First-principles data

formula, symmetry, case, functional, remark, result
AmPtBa₂O₆, C2/m, -, r²SCAN, -, energy above the ground-state hull 0.0 meV atom⁻¹; cohesive energy per atom 5.33 eV per atom; crystallographic density Dx 9.05 g/cm^3; formation energy E_f calculated with spin–orbit coupling (SOC) -2.475 eV per atom
Zn₂CdMgO₄, I-4m2, "(100) slab, slab thickness = 8.8 Å", PBEsol, -, specific surface energy 0.64 J m-2
Ga₃Na₃Te₂O₁₂, Ia-3d, -, r²SCAN, -, per-atom electron population of the occupied Te(5p) states 1.2; mean energy of the filled tellurium 5p states measured from the valence band edge -5.21 eV; per-atom electron population of the occupied O(2p) states 5.0; mean energy of the filled oxygen 2p states measured from the valence band edge -2.04 eV
Li₂O₂, C2/m, electron trapped by its own lattice distortion, r²SCAN, -, trapping energy 2.15 eV; energy level below the conduction band minimum 3.69 eV; lattice deformation energy 1.54 eV; activation energy for hopping 0.79 eV
MgPt2, P-62m, -, PBEsol, -, ρ(300 K) 7.9 μΩ·cm
K3GdSb2O6, P-3m1, -, r2SCAN + spin-orbit coupling, -, spin-only saturation magnetization μ₀M_s 0.36 T
CdCN₂(01-12) [R-3m] deposited on BaO₂(001) [I4/mmm], -, -, r2SCAN+rVV10, -, separation work 0.495 J m-2; shortest nearest-neighbor distance across the interface 2.67 Å; interface dipole Δ 0.426 eV
SnNi₂Na₃O₆, P-1, -, r2SCAN+U, -, V/N 10.7 Å³/atom
MnSb2O6, P-31m, "(10-11) surface, ending in O over O and Sb", r2SCAN+U, -, offset of occupied surface levels above the VB edge 0.32 eV; mean of the two principal surface stresses (tension positive) 1.3 N/m
Sc3Ge2, R-3, -, r²SCAN, -, mean net atomic charge of Sc from Bader analysis 1.44 e; mean net atomic charge of Ge from Bader analysis -2.15 e
amorphous Ge₂Sb₂Te₅, -, -, r2SCAN+rVV10, a learned potential made the glass; this method failed its lab check; its conductivities tend to be low, Allen–Feldman κ at 100 K 0.150 W m⁻¹ K⁻¹; Allen–Feldman κ at 150 K 0.156 W m⁻¹ K⁻¹; Allen–Feldman κ at 200 K 0.158 W m⁻¹ K⁻¹; Allen–Feldman κ at 250 K 0.160 W m⁻¹ K⁻¹; Allen–Feldman κ at 400 K 0.161 W m⁻¹ K⁻¹; Allen–Feldman κ at 500 K 0.161 W m⁻¹ K⁻¹
HfSc₃Ag₃Te₈, R-3m, -, HSE06, -, calculated smallest valence-to-conduction band separation at the same k-point 0.97 eV; calculated Eg (with SOC) 0.42 eV; calculated smallest same-k valence-to-conduction gap with SOC 0.65 eV